DFT results

Within HSE06, SrHgGa2Cl8 (R-3, no. 148) is found to have a calculated E_gap of 3.38 eV. Within LDA, Cl3F (Cmc21) (at 8 GPa) is found to have a calculated E_gap of 1.26 eV.